Simulation summary

Formula; Space group; Theory; Result
KTl2ZnF5 (potassium thallium zinc fluoride); Immm; r²SCAN; "calculated minimum direct band gap 3.65 eV; calculated SOC-corrected band gap 3.49 eV"
Lu3TiV7PO24; P1; HSE; "calculated minimum direct band gap 2.67 eV; density 5.50 g/cc; ΔE vs. competing phases 165 meV per atom"
silver nitrate (AgNO3); R3c; HSE; "calculated minimum direct band gap 3.74 eV; calculated SOC-corrected band gap 3.52 eV"
LiTiCoGe (lithium titanium cobalt germanide); F-43m; HSE; "calculated minimum direct band gap 2.35 eV; calculated SOC-corrected band gap 1.84 eV"